6R-PbI2 by r2SCAN+rVV10 → isochoric heat capacity (50 K) 55.5 J/(mol K), isochoric heat capacity (100 K) 69.0 J/(mol K), isochoric heat capacity (200 K) 73.2 J/(mol K), isochoric heat capacity (298 K) 74.1 J/(mol K), isochoric heat capacity (600 K) 74.7 J/(mol K), isochoric heat capacity (1000 K) 74.7 J/(mol K) [experiment: PbI2 (P-3m1): heat capacity = 77.4 J/(mol K) (298 K)]
BaIn2Te4 [Cccm] by r2SCAN+rVV10 → isochoric heat capacity (50 K) 98.7 J/(mol K), isochoric heat capacity (100 K) 144.9 J/(mol K), isochoric heat capacity (200 K) 165.9 J/(mol K), isochoric heat capacity (298 K) 170.8 J/(mol K), isochoric heat capacity (600 K) 173.6 J/(mol K), isochoric heat capacity (1000 K) 174.3 J/(mol K)
Pb3ZrTi2O9 [No. 25] by r2SCAN → isochoric heat capacity (50 K) 80 J/(mol K), isochoric heat capacity (100 K) 159 J/(mol K), isochoric heat capacity (200 K) 258 J/(mol K), isochoric heat capacity (298 K) 306 J/(mol K), isochoric heat capacity (600 K) 352 J/(mol K), isochoric heat capacity (1000 K) 366 J/(mol K)
CoNiSi4 [No. 123] by r2SCAN → isochoric heat capacity (50 K) 9.6 J/(mol K), isochoric heat capacity (100 K) 44.4 J/(mol K), isochoric heat capacity (200 K) 101.4 J/(mol K), isochoric heat capacity (298 K) 124.8 J/(mol K), isochoric heat capacity (600 K) 142.8 J/(mol K), isochoric heat capacity (1000 K) 147.0 J/(mol K)
Ca3Ta2O8 [No. 88] by r2SCAN → isochoric heat capacity (50 K) 38 J/(mol K), isochoric heat capacity (100 K) 108 J/(mol K), isochoric heat capacity (200 K) 203 J/(mol K), isochoric heat capacity (298 K) 251 J/(mol K), isochoric heat capacity (600 K) 302 J/(mol K), isochoric heat capacity (1000 K) 316 J/(mol K)
hydrohalite (NaCl·2H2O) by r2SCAN+rVV10 → isochoric heat capacity (50 K) 28.8 J/(mol K), isochoric heat capacity (100 K) 64.0 J/(mol K), isochoric heat capacity (200 K) 103.2 J/(mol K), isochoric heat capacity (298 K) 122.4 J/(mol K), isochoric heat capacity (600 K) 147.2 J/(mol K), isochoric heat capacity (1000 K) 162.4 J/(mol K)
CrSe2 [No. 160] by r2SCAN+rVV10 → isochoric heat capacity (50 K) 17.7 J/(mol K), isochoric heat capacity (100 K) 42.9 J/(mol K), isochoric heat capacity (200 K) 63.3 J/(mol K), isochoric heat capacity (298 K) 69.3 J/(mol K), isochoric heat capacity (600 K) 73.2 J/(mol K), isochoric heat capacity (1000 K) 74.4 J/(mol K)
Li2C6H4O8S2·2H2O [No. 2] by r2SCAN+rVV10 → isochoric heat capacity (50 K) 48 J/(mol K), isochoric heat capacity (100 K) 123 J/(mol K), isochoric heat capacity (200 K) 249 J/(mol K), isochoric heat capacity (298 K) 339 J/(mol K), isochoric heat capacity (600 K) 496 J/(mol K), isochoric heat capacity (1000 K) 582 J/(mol K)